{"formula": "cubic ZnMn2Mg (110)", "sg": "F-43m, No. 216", "xc": "r²SCAN", "surface energy σ [J m-2]": 1.2}
{"formula": "VNbO4", "sg": "C2/m", "case": "(001) surface, 18.7 Å film", "xc": "r²SCAN", "surface energy σ [J m-2]": 0.8}
{"formula": "cubic TlLu3C (310)", "sg": "Pm-3m, No. 221", "xc": "r²SCAN", "surface energy σ [J m-2]": 1.7}
{"formula": "monoclinic Al5Cu4Co (010)", "sg": "C2/m, No. 12", "case": "d_slab = 4.0 Å", "xc": "PET-OMat-S (machine-learned potential)", "surface energy σ [J m-2]": 1.4}
{"formula": "tetragonal Ge2BSb (211)", "sg": "I-42d, No. 122", "xc": "r²SCAN", "surface energy σ [J m-2]": 1.0}
{"formula": "tetragonal MnMo2B2 (201)", "sg": "P4/mbm, No. 127", "case": "outermost layer B, subsurface Mo", "xc": "r²SCAN", "surface energy σ [J m-2]": 3.0}
{"formula": "tetragonal Ga8AgLi7Te16 (120)", "sg": "P-4, No. 81", "xc": "r²SCAN", "surface energy σ [J m-2]": 0.5}
{"formula": "orthorhombic ScGdO3 (121)", "sg": "Pnma, No. 62", "case": "outermost layer O, subsurface 2 O, O and O", "xc": "r²SCAN", "surface energy σ [J m-2]": 1.4}
{"formula": "orthorhombic NaBr2Cl (110)", "sg": "Pnma, No. 62", "xc": "r2SCAN+rVV10", "surface energy σ [J m-2]": 0.2}
{"formula": "monoclinic Zn2Ca2P3 (10-1)", "sg": "C2/m, No. 12", "xc": "r²SCAN", "surface energy σ [J m-2]": 0.7}
{"formula": "hcp Gd", "sg": "P63/mmc", "case": "(0001) surface, ending in Gd over Gd", "xc": "r²SCAN", "surface energy σ [J m-2]": 0.9}
{"formula": "tetragonal ZnPt4Sc5 (110)", "sg": "P4/mmm, No. 123", "case": "d_slab = 9.4 Å", "xc": "optB88-vdW", "remark": "doubtful: it includes the strain energy of another functional's geometry", "surface energy σ [J m-2]": 1.5}
{"formula": "cubic ReW3 (210)", "sg": "Pm-3n, No. 223", "xc": "r²SCAN", "surface energy σ [J m-2]": 3.6}
{"formula": "orthorhombic Bi7Sm3 (105)", "sg": "Immm, No. 71", "xc": "r2SCAN+rVV10", "surface energy σ [J m-2]": 0.8}
{"formula": "Ca3ZnO", "sg": "Pm-3m", "case": "(210) surface", "xc": "r²SCAN", "surface energy σ [J m-2]": 0.8}
{"formula": "monoclinic Ga2Cu2Te3Se (101)", "sg": "C2, No. 5", "xc": "r2SCAN+rVV10", "surface energy σ [J m-2]": 0.5}